DFT results

Vashishta (force field) predicts that 2H-SiC (space group P6_3mc, no. 186) has a cell volume V of 40.69 Å³ and a number of formula units Z of 2.
r2SCAN meta-GGA predicts that Zr2CrNi9 (space group P4/mmm, no. 123) has a cell volume V (Z = 1) of 146.8 Å³.
MACE-MPA-0+D3(BJ) (machine-learned potential) predicts that InAl2As2Sb (space group Imm2) has a cell volume V of 313.6 Å³ and a number of formula units Z of 2.
GGA-PBE gives Pd3Rh (space group Pm-3m, no. 221) a cell volume V of 60.09 Å³, a number of atoms in the cell of 4 and a volume per atom of 15.02 Å³.
PET-OMat-S+D3(BJ) (machine-learned potential) predicts that CdCl2 (space group R-3m, no. 166) has a cell volume V (hexagonal axes) of 226.8 Å³, a number of formula units Z of 3 and a volume per atom of 25.20 Å³.
PET-OMAD-S (machine-learned potential) gives VSi5C6 (space group P-4m2, no. 115) a cell volume V (Z = 1) of 126.4 Å³.
GGA-PBE gives Ca2SeSO6 (space group Pmn2_1, no. 31) a cell volume V (20 atoms) of 294.2 Å³.
HSE06 hybrid DFT gives La2O(CN2)2 (space group C2/c, no. 15) a cell volume V (Z = 4) of 499.3 Å³.
GGA-PBE predicts that V2Ir7 (space group Cmmm) has a cell volume V (36 atoms) of 509.0 Å³.
r2SCAN meta-GGA predicts that Ba4Rh3ZrO12 (space group R-3m, no. 166) has a cell volume V (hexagonal axes, Z = 3) of 837.6 Å³.
PBEsol+D3 gives cubic CsPbCl3 a cell volume V (5 atoms) of 173.9 Å³.
RPBE predicts that CdZnSeTe (space group P3m1, no. 156) has a cell volume V of 127.5 Å³ and a number of formula units Z of 1.
DFT-LDA gives CoSn2 (space group I4/mcm, no. 140) a cell volume V (12 atoms) of 208.0 Å³.
HSE06 hybrid DFT predicts that Ba2Ag (space group P-3m1, no. 164) has a cell volume V of 162.3 Å³, a number of formula units Z of 1 and a volume per atom of 54.12 Å³.
r2SCAN meta-GGA gives Cs2AgPdCl5 (space group P4/mmm, no. 123) a cell volume V (9 atoms) of 269.9 Å³.
GGA-PBE predicts that NaPbI3 (space group Pm-3m, no. 221) has a cell volume V of 256.3 Å³ and a number of formula units Z of 1.